{"compound": "SnGe3O8", "space_group": "Immm", "method": "HSE", "electronic permittivity": 3.92, "refractive index": 1.98, "birefringence": 0.090, "reflectance below the gap": 0.108, "electronic polarisability [Å³ per formula unit]": 14.1}
{"compound": "Ca3As2", "space_group": "P-3m1", "method": "r²SCAN and r²SCAN+rVV10", "electronic permittivity": 7.00, "ionic permittivity": 7.55, "refractive index": 2.65, "birefringence": 0.093, "reflectance below the gap": 0.204, "electronic polarisability [Å³ per formula unit]": 22.2}
{"compound": "VO(PO4)", "space_group": "C2/m", "method": "r²SCAN and r²SCAN+rVV10", "electronic permittivity": 3.98, "ionic permittivity": 7.69, "refractive index": 2.00, "birefringence": 0.432, "reflectance below the gap": 0.111, "electronic polarisability [Å³ per formula unit]": 9.55}
{"compound": "Ca4Bi2O9", "space_group": "P-3c1", "method": "HSE", "electronic permittivity": 3.78, "refractive index": 1.94, "birefringence": 0.022, "reflectance below the gap": 0.103, "electronic polarisability [Å³ per formula unit]": 24.9}
{"compound": "ZnCaBaSb2", "space_group": "Cmc21", "method": "r²SCAN and r²SCAN+rVV10", "electronic permittivity": 11.1, "ionic permittivity": 7.19, "refractive index": 3.33, "birefringence": 0.080, "reflectance below the gap": 0.290, "electronic polarisability [Å³ per formula unit]": 28.6}
{"compound": "selenium disulphide", "space_group": "P1", "method": "r²SCAN and r²SCAN+rVV10", "electronic permittivity": 5.18, "ionic permittivity": 0.21, "refractive index": 2.28, "birefringence": 0.395, "reflectance below the gap": 0.152, "electronic polarisability [Å³ per formula unit]": 11.4}
{"compound": "Sr2LaTaN4", "space_group": "Pmn21", "method": "HSE", "electronic permittivity": 4.97, "refractive index": 2.23, "birefringence": 0.114, "reflectance below the gap": 0.145, "electronic polarisability [Å³ per formula unit]": 21.2}
{"compound": "silicon(IV) oxide", "space_group": "I-4", "experiment": "SiO2 (amorphous): electronic permittivity = 2.13", "method": "r²SCAN", "electronic permittivity": 2.21, "lowest optical vibration at Γ [cm⁻¹]": -45, "highest vibration at Γ, with the longitudinal shift [cm⁻¹]": 1271}
{"compound": "yttrium orthoscandate", "space_group": "P63/mmc", "method": "HSE", "electronic permittivity": 3.70, "refractive index": 1.92, "birefringence": 0.006, "reflectance below the gap": 0.100, "electronic polarisability [Å³ per formula unit]": 7.64}
{"compound": "AgCuS", "space_group": "Cmcm", "method": "r²SCAN", "electronic permittivity": 9.98, "ionic permittivity": 2.76, "refractive index": 3.16, "birefringence": 0.423, "reflectance below the gap": 0.270, "electronic polarisability [Å³ per formula unit]": 9.84}
{"compound": "NiSi3P4", "space_group": "I-42m", "method": "r²SCAN", "electronic permittivity": 16.0, "ionic permittivity": 2.72, "refractive index": 4.00, "birefringence": 0.121, "reflectance below the gap": 0.360, "electronic polarisability [Å³ per formula unit]": 27.6}
{"compound": "bismuth sesquioxide", "space_group": "P21/c", "experiment": "Bi2O3 (monoclinic, P21/c): refractive index = 2.45 (at 589 nm, only one index listed)", "method": "r²SCAN", "electronic permittivity": 5.71, "ionic permittivity": 41.1, "refractive index": 2.39, "birefringence": 0.139, "reflectance below the gap": 0.168, "electronic polarisability [Å³ per formula unit]": 12.3}
{"compound": "huntite-type terbium aluminium borate", "method": "r²SCAN", "electronic permittivity": 3.09, "ionic permittivity": 7.31, "refractive index": 1.76, "birefringence": 0.073, "reflectance below the gap": 0.076, "electronic polarisability [Å³ per formula unit]": 17.7}
{"compound": "MnAsO4·H2O", "space_group": "C2/c", "method": "HSE", "electronic permittivity": 3.31, "refractive index": 1.82, "birefringence": 0.188, "reflectance below the gap": 0.085, "electronic polarisability [Å³ per formula unit]": 9.99}
{"compound": "disilver sulfide", "space_group": "Cmcm", "method": "HSEsol", "electronic permittivity": 7.28, "lowest optical vibration at Γ [cm⁻¹]": 32, "highest vibration at Γ, with the longitudinal shift [cm⁻¹]": 330}
{"compound": "NaP4N7", "space_group": "C2/c", "method": "HSE", "electronic permittivity": 3.82, "refractive index": 1.95, "birefringence": 0.056, "reflectance below the gap": 0.104, "electronic polarisability [Å³ per formula unit]": 15.3}